DFT results

ordered PbHg0.5Zn0.5S2 in P3m1 by r2SCAN -> lowest ω_opt(Γ) (< 0 if imaginary) -25.80 cm^-1
Sr2ZnO3 in Immm by vdW-DF-cx -> lowest ω_opt(Γ) (< 0 if imaginary) -59.35 cm^-1
ordered Mo0.25W0.75 in Immm by PET-OMat-S (machine-learned potential) -> lowest ω_opt(Γ) (< 0 if imaginary) 124.2 cm^-1
Ba2SrB2O6 in R-3m by r2SCAN -> lowest ω_opt(Γ) (< 0 if imaginary) 78.06 cm^-1, average lattice thermal conductivity at room temperature 1.564 W m-1 K-1, c-axis component of the lattice thermal conductivity tensor at room temperature 1.668 W m-1 K-1, orientation-averaged phonon thermal conductivity at room temperature for isotopically pure material 1.571 W m-1 K-1
zinc blende Si0.5Ge0.5, +1.5% axial strain in the [110] direction by PBEsol -> lowest ω_opt(Γ) (< 0 if imaginary) 400.5 cm^-1
In3Ga2As2Bi3 in R3m by r2SCAN -> lowest ω_opt(Γ) (< 0 if imaginary) 22.31 cm^-1
MgSe2 in R-3m, +1.2% biaxial strain in the (0001) plane by LDA -> lowest ω_opt(Γ) (< 0 if imaginary) 83.75 cm^-1
AgMg3Zn2 in Amm2 by HSE06 -> lowest ω_opt(Γ) (< 0 if imaginary) 75.78 cm^-1
ScMo5 in C2/m, at 12 gigapascals by PBEsol -> lowest ω_opt(Γ) (< 0 if imaginary) 161.8 cm^-1
V2GeN in P6_3/mmc by PBEsol -> lowest ω_opt(Γ) (< 0 if imaginary) 106.8 cm^-1
Y2Rh2In in Immm by r2SCAN -> lowest ω_opt(Γ) (< 0 if imaginary) 83.46 cm^-1
tin dioxide in Pbca, +1.5% biaxial strain parallel to (001), zero out-of-plane strain by SevenNet-l3i5 (machine-learned potential) -> lowest ω_opt(Γ) (< 0 if imaginary) 46.53 cm^-1
cobalt diboride in Pmmn by r2SCAN -> lowest ω_opt(Γ) (< 0 if imaginary) 174.7 cm^-1
ordered Hg0.5Zn0.5S0.5Se0.5 in Pmm2 by r2SCAN -> lowest ω_opt(Γ) (< 0 if imaginary) 34.86 cm^-1, average lattice thermal conductivity at room temperature 2.039 W m-1 K-1, orientation-averaged phonon thermal conductivity at room temperature for isotopically pure material 2.063 W m-1 K-1
BaSc2Te4O12 in P-1 by MACE-MPA-0 (machine-learned potential) -> lowest ω_opt(Γ) (< 0 if imaginary) 18.76 cm^-1
Ti2N2O in I4/mmm by vdW-DF3-opt1 -> lowest ω_opt(Γ) (< 0 if imaginary) 198.0 cm^-1
hafnium(IV) nitride in C2/m, (001)-plane biaxial strain: -2.25% by PBEsol -> lowest ω_opt(Γ) (< 0 if imaginary) 107.0 cm^-1
NbPt2 in Immm, +1% axial strain in the [010] direction by r2SCAN -> lowest ω_opt(Γ) (< 0 if imaginary) 102.5 cm^-1
Ti2WAu in Ama2 by PET-OMAD-S (machine-learned potential) -> lowest ω_opt(Γ) (< 0 if imaginary) 77.99 cm^-1
Sr2MnSnO6 in I4/m, +2.4% biaxial strain parallel to (001), zero out-of-plane strain by HSE06 -> lowest ω_opt(Γ) (< 0 if imaginary) -73.14 cm^-1
MgCd2S3 in Cmc2_1 by r2SCAN -> lowest ω_opt(Γ) (< 0 if imaginary) 48.78 cm^-1, ⟨ε_∞⟩ 4.746, orientationally averaged refractive index in the long-wavelength limit 2.179
TiNb2 in Cmmm by PBEsol -> lowest ω_opt(Γ) (< 0 if imaginary) 94.44 cm^-1
Pb2SnSTe2 in P3m1, (0001)-plane biaxial strain: +0.8% by LDA -> lowest ω_opt(Γ) (< 0 if imaginary) -36.47 cm^-1
sodium indate in R-3m by r2SCAN -> lowest ω_opt(Γ) (< 0 if imaginary) 153.3 cm^-1, ⟨ε_∞⟩ 3.577, orientationally averaged refractive index in the long-wavelength limit 1.891, birefringence Δn (n_e − n_o) -0.215